First-principles data

Formula & Space group & Functional & Result \\
\hline
PdP2 & No. 15 & DFT (r2SCAN) & conventional cell volume 202.6 Å³; number of atoms in the cell 12 \\
B2SeS & P21/m & hybrid DFT (HSE06) & conventional cell volume (8 atoms) 138.8 Å³ \\
Cs3SbO4 & No. 44 & DFT (r2SCAN) & conventional cell volume (Z = 2) 423.3 Å³ \\
Ag15PbZnGa8Al7Se32 & No. 81 & HSEsol & conventional cell volume 1562 Å³; number of atoms in the cell 64 \\